When SnMoS4 [R3m] is calculated with r²SCAN+D3(BJ), the V/N is 20.1 Å^3/atom.

When MgZnS2 [Cm] is calculated with r2SCAN, the electron m* (∥ b) is 0.23 m_0, the m_e* (11° from c*) is 0.26 m_0 and the effective mass of electrons at an angle of 11° to the crystallographic a axis is 0.27 m_0.

We ran r2SCAN on Ti3Zn4Al2 [C2/m] and found that its Al-site V_zz is 2.19 ×10²¹ V/m², its asymmetry parameter η of the Al EFG tensor is 0.06, its magnitude of C_Q(Al) is 7.78 MHz and its maximum aluminum nuclear quadrupole resonance (NQR) frequency is 2.33 MHz.

When anti-CdCl2-type cesium monoxide [R-3m] is calculated with MACE-MPA-0 (machine-learned potential), the formation enthalpy is -1.08 eV/atom. In experiments on it, the formation enthalpy is -346 kJ/mol (hexagonal, 298 K).

When electron transport in Ba2CuO2F [R-3m] is calculated with HSE06 with spin–orbit coupling, the (S²σ/τ)_max at room temperature is 18 ×10¹⁰ W/(m K² s), the (S²σ/τ)_max at T = 600 K is 43 ×10¹⁰ W/(m K² s) and the (S²σ/τ)_max at T = 900 K is 64 ×10¹⁰ W/(m K² s).

When HfZr2Ru5Si2 [P4/mbm] is calculated with r2SCAN, the unscreened intraband plasma energy is 1.53 eV, the lowest of the three principal unscreened plasma energies is 1.24 eV, the first (lowest) plasmon energy is 20.79 eV, the absorptance averaged over the solar spectrum in the opaque limit is 48 %, the visible light transmission (VLT) through a 10 nm film is 18 % and the hyperbolic bandwidth is 0.00 eV.

When Ce4CuOS6 [P63mc] is calculated with r2SCAN, the O atomic magnetic moment μ(O) is -0.03 μB.

We ran r²SCAN+rVV10 with HSE06 band edges on V(O) in O1-nickel(IV) oxide [P-3m1] and found that its ZPL energy for hole capture by the -1 charge state is 1.78 eV, its Franck–Condon shift for hole capture at charge -1 is 0.20 eV, its ⟨ħω⟩ (h⁺ capture, initial q = -1) is 52 meV, its lower bound on the HR factor for hole capture at charge -1 is 3.7, its classical barrier for nonradiative hole capture in charge state -1 is 3.18 eV and its peak photon energy emitted if hole capture by the -1 charge state is radiative is 1.58 eV.

We ran LDA on SrMg2H6 [P-31m] (-2.25% biaxial strain in the (11-20) plane) and found that its V/N is 12.0 Å^3/atom.

We ran r2SCAN on Pt2Zn3 [Fdd2] and found that its 5d-projected local density of states at the Fermi level per eV per platinum atom is 0.21 and its 3d-projected local density of states at the Fermi level per eV per zinc atom is 0.008.

We ran r²SCAN with spin–orbit coupling on BaCaAs2 [P-62m] (remark: The undoped crystal's own electrons and holes change the coefficient by 10 μV/K or more up to 10¹⁹ per cm³ at 300 K, up to 10²⁰ at 600 K and up to 10²⁰ at 900 K, and the second set's often at heavier doping and lower temperature too. Those values, of which some even have their sign reversed, hang on the gap, and on giving electrons and holes the same relaxation time. r2SCAN usually makes a gap too narrow. HSE06 gives these bands a gap of 0.46 eV) and found that its S_undoped(300 K) with DOS scattering is -64 μV K⁻¹, its S_undoped(600 K) with DOS scattering is -107 μV K⁻¹ and its S_undoped(900 K) with DOS scattering is -168 μV K⁻¹.

When Sc3NiIr2 [P4/mmm] is calculated with r2SCAN, the unscreened intraband plasma energy is 4.87 eV, the lowest of the three principal unscreened plasma energies is 3.86 eV, the first (lowest) plasmon energy is 12.86 eV, the −ε′/ε″ (633 nm) is 0.49, the absorptance averaged over the solar spectrum in the opaque limit is 40 % and the visible light transmission (VLT) through a 10 nm film is 43 %.

When electron transport in CsNdTe2 [R-3m] is calculated with HSE06, the S at carrier concentration 1e+18 cm⁻³ and T = 600 K is -609 μV K⁻¹, the S at carrier concentration 1e+19 cm⁻³ and T = 600 K is -411 μV K⁻¹, the S at carrier concentration 1e+20 cm⁻³ and T = 600 K is -221 μV K⁻¹ and the S at carrier concentration 1e+21 cm⁻³ and T = 600 K is -77 μV K⁻¹.

We ran SevenNet-0 (machine-learned potential) on Si2SnGe [Cc] (under uniaxial strain of -1% in the [001] direction) and found that its frequency of the lowest Γ-point optical mode (negative values denote imaginary frequencies) is 75.82 cm^-1.

When FrAm2Ta3O10 [P4/mmm] is calculated with r2SCAN, the DOS at the Fermi level is 0.23 per eV per atom.

We ran r2SCAN on Re3H [R-3c] and found that its ρ is 20.30 g/cm^3 and its DOS at the Fermi level is 0.42 per eV per atom.

We ran HSE06 on SrLa2Mn2O7 [I4mm] and found that its largest unsigned sphere-projected magnetic moment among manganese sites is 3.52 μB.

We ran r2SCAN on PdCuZn [I4mm] and found that its absorption cross section per unit volume of a small sphere in water from 400 to 700 nm is 27 μm²/μm³ and its absorption cross section per unit volume of a small sphere in water from 700 to 1350 nm is 3.4 μm²/μm³.

When hcp elemental iron [P63/mmc] (-0.75% equibiaxial strain in (11-20)) is calculated with EAM (force field), the frequency of the lowest Γ-point optical mode (negative values denote imaginary frequencies) is 111.7 cm^-1.

When Zn(Si) in zinc orthosilicate phase III (at the allowed chemical potentials that minimize its formation energy) is calculated with r²SCAN with HSE06 band edges (remark: further charges may be stable), the defect formation energy ΔH_D,q (q = -1, E_F = E_V) is 5.96 eV and the defect formation energy ΔH_D,q (q = -2, E_F = E_V) is 9.16 eV.

We ran HSE06 on GaGeO3 [P-31m] and found that its frequency of the most intense Raman mode above 50 cm⁻¹ calculated with HSE06 is 468 cm^-1, its dS/dΩ of the strongest Raman line with ω > 50 cm⁻¹ (HSE06) is 86.6 10⁻⁹ per cm and steradian, its total Raman scattering efficiency above 50 cm⁻¹ (HSE06, LO modes excluded) is 278.0 10⁻⁹ per cm and steradian, its area of the dominant Raman line normalised to that of the whole spectrum, from the HSE06 hybrid functional is 31 % and its highest Γ-point phonon frequency without LO–TO splitting (HSE06) is 811 cm^-1.

We ran r²SCAN+rVV10 on K3I2Br [P-3m1] and found that its rms atomic displacement of potassium per Cartesian direction at 298 K is 0.177 Å, its rms atomic displacement of iodine per Cartesian direction at 298 K is 0.173 Å and its rms atomic displacement of bromine per Cartesian direction at 298 K is 0.171 Å.

When Ag2InAl [P4/mmm] is calculated with r2SCAN, the reflectance at a wavelength of 450 nm is 69 %, the reflectance at a wavelength of 550 nm is 78 %, the reflectance at a wavelength of 633 nm is 79 % and the reflectance at a wavelength of 650 nm is 80 %.

When ScMnB3C [Pbam] (double counting: fixed, bands: r2scan, kelvin: 600) is calculated with r²SCAN+DMFT at 600 K with a fixed double counting, the proportion of states on the magnetic ions at the poorer edge of the DMFT band gap, defined as 0 if the gap is absent or set by a broad band is 0.00 %.

When P on C's site in Mg2C [Fm-3m] (in the growth that favours it most) is calculated with r²SCAN with HSE06 band edges, the defect formation energy ΔH_D,q (q = +1, E_F = E_V) is -0.79 eV and the defect formation energy ΔH_D,q (q = 0, E_F = E_V) is 0.59 eV.

When LiNpSbS4 [Imma] is calculated with r²SCAN+rVV10 shifted to the HSE06 gap, the theoretical offset of the absorption onset above the band gap is 0.43 eV, the optical absorption edge at 10 μm⁻¹ (direct transitions only) is 3.24 eV, the direct absorption coefficient at 589 nm is 3.7 per μm and the theoretical maximum power conversion efficiency of a 0.5 μm thick solar cell from direct absorption is 22.0 %.

When Ca3V2Cu2P4 [P-3m1] is calculated with r²SCAN with spin–orbit coupling, the vanadium orbital moment m_orb for S ∥ c is -0.014 μB and the orbital magnetic moment of vanadium with spins along the a axis is -0.020 μB.

When Cu2ZnGeTe4 [Pmn21] is calculated with r2SCAN, the V/N is 27.1 Å^3/atom.

When Sc4S2SeTe3 [Imm2] is calculated with r2SCAN, the ρ is 4.777 g/cm^3, the mean NN distance is 2.716 Å, the lattice parameter a is 3.972 Å, the lattice parameter b is 5.293 Å, the length of lattice vector c is 23.34 Å and the average distance from the Sc site to the atoms in its nearest-neighbour shell is 2.854 Å.

We ran r2SCAN on La3B15H2 [I4/mmm] and found that its net magnetic moment μ is 0.00 μ_B/atom.

We ran r²SCAN+rVV10 on Cs3PrTm2Se6 [C2/m] (remark: 4f levels left out) and found that its ΔE_hull is 8 meV atom⁻¹ and its ρ is 5.81 g/cm^3.

When VPt5 [Cmmm] is calculated with WC, the theoretical E_g is 0.00 eV.